DFT results

Within PBEsol+DMFT, a (11-20)-oriented surface of cobalt nickel indium antimonide (Co2Ni2InSb) in P-6m2 (8.5 Å film) (remark: not the ground state) is found to have a linear specific heat coefficient γ of 66.30 mJ/(mol K²).
iron silicide (Fe5Si3) in Pbam was studied in r²SCAN, where its energy above the convex hull equals 96 meV/atom, its cohesive energy equals 4.82 eV/atom, its total DOS at the Fermi energy equals 0.52 per eV per atom, its bare Sommerfeld coefficient equals 9.84 mJ/(mol K²) and its density equals 6.71 g/cm^3. In experiments on Fe5Si3 (hexagonal, P63/mcm), the density is 6.55 g/cm³.
nickel vanadium oxide (NiVO3) in P-1 was studied in r²SCAN+U, where its 50 K vibrational entropy equals 2.5 J/(mol K), its 100 K vibrational entropy equals 14.0 J/(mol K), its 200 K vibrational entropy equals 49.0 J/(mol K), its 298 K vibrational entropy equals 82.0 J/(mol K), its 600 K vibrational entropy equals 156.0 J/(mol K) and its 1000 K vibrational entropy equals 216.5 J/(mol K).
Within r²SCAN+rVV10, lanthanum copper selenide (La4CuSe3) in P2/c is found to have an energy above the convex hull of 49 meV/atom, a cohesive energy of 5.34 eV/atom, a total DOS at the Fermi energy of 0.73 per eV per atom, a bare Sommerfeld coefficient of 13.76 mJ/(mol K²) and a density of 6.32 g/cm^3.